First-principles data

Q: What does r2SCAN meta-GGA give for GaTi$_3$C$_2$ MAX phase?
A: The electron–phonon coupling constant times mean square phonon energy (r2SCAN, including any spin–orbit correction) is 376 meV² and the logarithmic average phonon frequency ω$_{log}$ is 25.7 meV.